compound	space group	method	mean electronic relative permittivity	long-wavelength refractive index (mean over directions)
GeTi3O8	P2/m	DFT (PBEsol)	6.893	2.625